First-principles data

compound  space group  case  theory  remark  result
PbV6O11  C2/m  -  HSE06  -  highest V on-site moment magnitude within atom-centered spheres 1.50 μB
Cmcm TiSi₂ (010)/R3̄c InF₃ (112̄0) interface, fit 2  -  -  r2SCAN+rVV10  this method failed a lab check: work of separation  work per unit area to separate the interface into two free surfaces 2.11 J/m^2
Mg3Y2LuIr2Au  Amm2  -  PBEsol  -  V/N 20.3 Å³/atom
As1 Eu1 F1 Zn1  #129  -  r2SCAN  -  energy above the hull (EAH) 0.0 meV per atom; cohesive energy per atom 3.92 eV per atom; theoretical density 6.95 g/cm3
Cs1 F2 Fe1 H1 O4 P1  #20  -  r2SCAN+U shifted to the HSE06 gap  -  direct absorption onset at α = 1 μm⁻¹ 4.34 eV; theoretical absorption edge offset above Eg 0.00 eV; direct absorption onset at α = 10 μm⁻¹ 4.37 eV; absorption coefficient at 589 nm from direct transitions 0.00 per μm; theoretical maximum power conversion efficiency of a 0.5 μm thick solar cell from direct absorption 0.0 %
Y2Co2Ga  Cmmm  -  r2SCAN  -  maximum ρλ over the transport axes 36.1 ×10⁻¹⁶ Ω m²
A-type Y2O3  P-3m1  S on O's site, site 1a at 0 0 0, in the growth that favours it most  r2SCAN with HSE06 band edges  further charges may be stable  E_form at the VBM (q = 0) 1.29 eV
Sc₅Al₂O₂ (scandium aluminum oxide)  #74  -  r2SCAN  -  r2SCAN resistivity of a square wire of width 8 nm at 300 K, including any spin-orbit correction 95.9 μΩ·cm; Drude relaxation time at 300 K (r2SCAN, with any spin-orbit correction) 13.3 fs; phonon-limited resistivity at 77 K from the Ziman formula (r2SCAN, including any spin-orbit correction) 16.05 μΩ·cm; plasma frequency (r2SCAN, with any SOC correction) 1.79 eV; relative temperature coefficient of the electron-phonon resistivity, d(ln ρ)/dT, at 300 K 0.382 % per K; ρ_max/ρ_min over directions (r2SCAN, SOC-corrected where applicable) 3.65
Cu5InO4  P21/c  -  r2SCAN  -  theoretical band gap Eg 0.11 eV
Pd₃ZnO₆ (palladium zinc oxide)  #65  -1% uniaxial deformation along [010]  WC  -  theoretical lowest direct band-gap energy E_dir 0.274 eV
Cs₄NaNp₃O₁₂ (cesium sodium neptunium oxide)  #139  -  r2SCAN+U  -  average Bader volume of Cs 29.4 Å^3; average Bader volume of Na 9.6 Å^3; average Bader volume of Np 14.0 Å^3; average Bader volume of O 14.8 Å^3
Al2 Ca1 O16 Si6  #1  -  r2SCAN  -  density of states effective mass for electrons 0.57 m_0; CB effective density of states at 300 K 1.1e+19 per cm³; energy difference between the first and second conduction bands 1.32 eV; effective mass of holes 10 m_0; DOS effective mass m*_DOS (holes) 15 m_0; VB effective density of states at 300 K 1.5e+21 per cm³